Simulation summary

Formula, Space group, Case, Theory, Result
Sr₂MnTiO₆, "P4/mmm, tetragonal", calculated at 600 K, r²SCAN+U, frequency ω at which the normalized cumulative κL of 100 nm grains reaches 50% 179 cm^-1; frequency ω at which the normalized cumulative κL of 100 nm grains reaches 90% 388 cm^-1
TiAuAl, F-43m, at 600 K, r2SCAN meta-GGA, frequency ω at which the normalized cumulative κL of 100 nm grains reaches 50% 76 cm^-1; frequency ω at which the normalized cumulative κL of 100 nm grains reaches 90% 245 cm^-1
AgAl₃As₂Se₂, "P4̄m2, tetragonal", calculated at 600 K, r2SCAN meta-GGA, frequency ω at which the normalized cumulative κL of 100 nm grains reaches 50% 90 cm^-1; frequency ω at which the normalized cumulative κL of 100 nm grains reaches 90% 355 cm^-1
Lu(SeO₃)Cl, "Pnma, orthorhombic", calculated at 300 K, r2SCAN meta-GGA, frequency ω at which the normalized cumulative κL of 100 nm grains reaches 50% 48 cm^-1; frequency ω at which the normalized cumulative κL of 100 nm grains reaches 90% 162 cm^-1
Pb₂CdO₂Br₂, "C2/m, monoclinic", calculated at 600 K, r²SCAN+rVV10, frequency ω at which the normalized cumulative κL of 100 nm grains reaches 50% 39 cm^-1; frequency ω at which the normalized cumulative κL of 100 nm grains reaches 90% 283 cm^-1
Y₂MgTe₄, "Fd3̄m, cubic", calculated at 300 K, r²SCAN+rVV10, frequency ω at which the normalized cumulative κL of 100 nm grains reaches 50% 38 cm^-1; frequency ω at which the normalized cumulative κL of 100 nm grains reaches 90% 128 cm^-1
AsP₃, "Cm, monoclinic", calculated at 600 K, r²SCAN+rVV10, frequency ω at which the normalized cumulative κL of 100 nm grains reaches 50% 96 cm^-1; frequency ω at which the normalized cumulative κL of 100 nm grains reaches 90% 175 cm^-1
Ac₂BiIrO₈, "P1̄, triclinic", calculated at 600 K, r2SCAN meta-GGA, frequency ω at which the normalized cumulative κL of 100 nm grains reaches 50% 55 cm^-1; frequency ω at which the normalized cumulative κL of 100 nm grains reaches 90% 205 cm^-1
Al₂Se₃, "Cc, monoclinic", calculated at 300 K, r2SCAN meta-GGA, frequency ω at which the normalized cumulative κL of 100 nm grains reaches 50% 52 cm^-1; frequency ω at which the normalized cumulative κL of 100 nm grains reaches 90% 128 cm^-1
TeO₂, "P1̄, triclinic", calculated at 300 K, r²SCAN+rVV10, frequency ω at which the normalized cumulative κL of 100 nm grains reaches 50% 42 cm^-1; frequency ω at which the normalized cumulative κL of 100 nm grains reaches 90% 216 cm^-1
CaGeO₃ wollastonite, -, calculated at 300 K, r2SCAN meta-GGA, frequency ω at which the normalized cumulative κL of 100 nm grains reaches 50% 56 cm^-1; frequency ω at which the normalized cumulative κL of 100 nm grains reaches 90% 202 cm^-1
InGeAsS, P3m1, at 300 K, r²SCAN+rVV10, frequency ω at which the normalized cumulative κL of 100 nm grains reaches 50% 68 cm^-1; frequency ω at which the normalized cumulative κL of 100 nm grains reaches 90% 112 cm^-1
La6IrO12, R-3, at 600 K, r2SCAN meta-GGA, frequency ω at which the normalized cumulative κL of 100 nm grains reaches 50% 54 cm^-1; frequency ω at which the normalized cumulative κL of 100 nm grains reaches 90% 156 cm^-1
NASICON-type CdZr₄(PO₄)₆, -, calculated at 300 K, r2SCAN meta-GGA, frequency ω at which the normalized cumulative κL of 100 nm grains reaches 90% 285 cm^-1
CuAlSnS₄, "Imma, orthorhombic", calculated at 300 K, r2SCAN meta-GGA, frequency ω at which the normalized cumulative κL of 100 nm grains reaches 50% 61 cm^-1; frequency ω at which the normalized cumulative κL of 100 nm grains reaches 90% 226 cm^-1
Al5P3Se3, Pmm2, at 600 K, r2SCAN meta-GGA, frequency ω at which the normalized cumulative κL of 100 nm grains reaches 50% 90 cm^-1; frequency ω at which the normalized cumulative κL of 100 nm grains reaches 90% 197 cm^-1
SrTa₂O₆, "P4/mmm, tetragonal", calculated at 600 K, r2SCAN meta-GGA, frequency ω at which the normalized cumulative κL of 100 nm grains reaches 50% 132 cm^-1; frequency ω at which the normalized cumulative κL of 100 nm grains reaches 90% 349 cm^-1
Sr₂CuO₂Cl₂, "I4/mmm, tetragonal", calculated at 300 K, r2SCAN meta-GGA, frequency ω at which the normalized cumulative κL of 100 nm grains reaches 50% 94 cm^-1; frequency ω at which the normalized cumulative κL of 100 nm grains reaches 90% 266 cm^-1
BeSe, "P4₂/mnm, tetragonal", calculated at 300 K, r2SCAN meta-GGA, frequency ω at which the normalized cumulative κL of 100 nm grains reaches 50% 113 cm^-1; frequency ω at which the normalized cumulative κL of 100 nm grains reaches 90% 175 cm^-1
Cd2FeGeO4, P1, at 300 K, r²SCAN+U, frequency ω at which the normalized cumulative κL of 100 nm grains reaches 50% 46 cm^-1; frequency ω at which the normalized cumulative κL of 100 nm grains reaches 90% 187 cm^-1
Cu₂ZnSnSe₃S, "Cm, monoclinic", calculated at 300 K, r2SCAN meta-GGA, frequency ω at which the normalized cumulative κL of 100 nm grains reaches 50% 46 cm^-1; frequency ω at which the normalized cumulative κL of 100 nm grains reaches 90% 87 cm^-1
BaCdP₂O₇, "P1̄, triclinic", calculated at 300 K, r2SCAN meta-GGA, frequency ω at which the normalized cumulative κL of 100 nm grains reaches 50% 56 cm^-1; frequency ω at which the normalized cumulative κL of 100 nm grains reaches 90% 450 cm^-1
Ni₂Te₃O₈, "C2/c, monoclinic", calculated at 300 K, r²SCAN+U, frequency ω at which the normalized cumulative κL of 100 nm grains reaches 50% 54 cm^-1; frequency ω at which the normalized cumulative κL of 100 nm grains reaches 90% 192 cm^-1
B₂O₃-I, -, calculated at 600 K, r2SCAN meta-GGA, frequency ω at which the normalized cumulative κL of 100 nm grains reaches 50% 169 cm^-1; frequency ω at which the normalized cumulative κL of 100 nm grains reaches 90% 794 cm^-1
hexagonal YPO₄, "P6₂22, hexagonal", calculated at 300 K, r2SCAN meta-GGA, frequency ω at which the normalized cumulative κL of 100 nm grains reaches 50% 77 cm^-1; frequency ω at which the normalized cumulative κL of 100 nm grains reaches 90% 242 cm^-1
CaMg₃O₄, "Pmmm, orthorhombic", calculated at 300 K, r2SCAN meta-GGA, frequency ω at which the normalized cumulative κL of 100 nm grains reaches 50% 159 cm^-1; frequency ω at which the normalized cumulative κL of 100 nm grains reaches 90% 388 cm^-1
Na₆PbO₅, "I4mm, tetragonal", calculated at 300 K, r2SCAN meta-GGA, frequency ω at which the normalized cumulative κL of 100 nm grains reaches 50% 66 cm^-1; frequency ω at which the normalized cumulative κL of 100 nm grains reaches 90% 212 cm^-1
Mg₂InSbO₆, "R3, rhombohedral", calculated at 600 K, r2SCAN meta-GGA, frequency ω at which the normalized cumulative κL of 100 nm grains reaches 50% 90 cm^-1; frequency ω at which the normalized cumulative κL of 100 nm grains reaches 90% 188 cm^-1
ZnTa₂O₆, "P321, trigonal", calculated at 600 K, r2SCAN meta-GGA, frequency ω at which the normalized cumulative κL of 100 nm grains reaches 50% 58 cm^-1; frequency ω at which the normalized cumulative κL of 100 nm grains reaches 90% 248 cm^-1
Cu₃AsSe₂S₂, "Fmm2, orthorhombic", calculated at 300 K, r2SCAN meta-GGA, frequency ω at which the normalized cumulative κL of 100 nm grains reaches 50% 46 cm^-1; frequency ω at which the normalized cumulative κL of 100 nm grains reaches 90% 97 cm^-1
Cu3FeS4, P-43m, at 300 K, r2SCAN meta-GGA, frequency ω at which the normalized cumulative κL of 100 nm grains reaches 50% 51 cm^-1; frequency ω at which the normalized cumulative κL of 100 nm grains reaches 90% 85 cm^-1
CoFeO(PO₄), "Pnma, orthorhombic", calculated at 300 K, r²SCAN+U, frequency ω at which the normalized cumulative κL of 100 nm grains reaches 50% 82 cm^-1; frequency ω at which the normalized cumulative κL of 100 nm grains reaches 90% 275 cm^-1